beta-FeB; DFT-PBE; unit-cell volume 63.58 Å³; number of atoms in the cell 8; volume per atom 7.947 Å³
BaSrTi2O6 [#225]; rVV10; unit-cell volume 509.2 Å³; number of atoms in the cell 40; volume per atom 12.73 Å³
KYI4 [#12]; r2SCAN+rVV10; unit-cell volume 523.0 Å³; number of atoms in the cell 12
LaBiCu2Se4 [#156]; DFT (r2SCAN); unit-cell volume (Z = 1) 200.4 Å³; volume per atom 25.05 Å³
Cs2K2ZnBiP [#160]; DFT-PBEsol; unit-cell volume (hexagonal axes) 889.4 Å³; number of atoms in the cell 21
In9Al3O2 [#164]; PET-OMat-S (machine-learned potential); unit-cell volume 321.2 Å³; number of formula units Z 1
Ti2MoNi [Fm-3m]; DFT-PBEsol; unit-cell volume (16 atoms) 225.1 Å³; volume per atom 14.07 Å³
BiSbSe2Te [#10]; rev-vdW-DF2; unit-cell volume 298.7 Å³; number of formula units Z 2
TiAl4 [#87]; EAM (force field); unit-cell volume (Z = 2) 170.4 Å³
Ba2IrAgC [#123]; DFT (r2SCAN); unit-cell volume (Z = 1) 133.3 Å³
WNi3Cd2 [#123]; DFT (r2SCAN); unit-cell volume (Z = 1) 84.44 Å³
Hg4As6O11 [#15]; r2SCAN+rVV10; unit-cell volume (Z = 4) 1604 Å³
Hf8NiCo3 [#123]; DFT (r2SCAN); unit-cell volume 213.6 Å³; number of formula units Z 1
Hf3TaFe8 [#156]; DFT (r2SCAN); unit-cell volume 171.4 Å³; number of atoms in the cell 12
CsCa8Ga9Ta2Si6TeO42 [#1]; r2SCANh; unit-cell volume 866.6 Å³; number of atoms in the cell 69
Cs2HgSe [#225]; PBE+D3(BJ); unit-cell volume 625.6 Å³; number of atoms in the cell 16
zinc-blende MoN; DFT-PBEsol; unit-cell volume 97.51 Å³; number of formula units Z 4
In2TeSe [#156]; HSE06+D3; unit-cell volume 529.9 Å³; number of formula units Z 4; volume per atom 33.12 Å³
LaScGa2 [#123]; hybrid DFT (HSE06); unit-cell volume (4 atoms) 90.31 Å³
tetragonal BiOI; DFT (r2SCAN); unit-cell volume (6 atoms) 154.3 Å³; volume per atom 25.72 Å³
ScY2Al2N5 [R3m]; SevenNet-l3i5 (machine-learned potential); unit-cell volume (hexagonal axes) 433.2 Å³; number of atoms in the cell 30; volume per atom 14.44 Å³
SrCu3 [#166]; DFT (r2SCAN); unit-cell volume (hexagonal axes, Z = 3) 237.0 Å³
ScCrH2 [#47]; MACE-MPA-0 (machine-learned potential); unit-cell volume (Z = 1) 41.87 Å³; volume per atom 10.47 Å³
In2Ga2P3Bi [#8]; PET-OMat-S (machine-learned potential); unit-cell volume 421.9 Å³; number of formula units Z 2; volume per atom 26.37 Å³
CsPd5TlTe2 [P-6m2]; r2SCAN+rVV10; unit-cell volume 204.0 Å³; number of atoms in the cell 9
BaPtZnIn2 [#129]; DFT (r2SCAN); unit-cell volume (10 atoms) 250.6 Å³
ScSb3Se4Te2 [#6]; r2SCAN+D3(BJ); unit-cell volume (Z = 1) 282.0 Å³
Ti3AlC [Pm-3m]; DFT (LDA); unit-cell volume 69.21 Å³; number of formula units Z 1; volume per atom 13.84 Å³
hcp Ta [P63/mmc]; EAM (force field) (remark: doubtful: it relaxed to a cell whose proportions differ from the given one's by over 8%); unit-cell volume (2 atoms) 35.48 Å³; volume per atom 17.74 Å³
Nb2PtPd [P4/mmm]; rSCAN; unit-cell volume (Z = 1) 64.40 Å³
Pb2Zr2Se5S [#6]; rev-vdW-DF2; unit-cell volume 268.6 Å³; number of formula units Z 1
CdAs2 [#98]; r2SCAN+rVV10; unit-cell volume (Z = 4) 298.8 Å³; volume per atom 24.90 Å³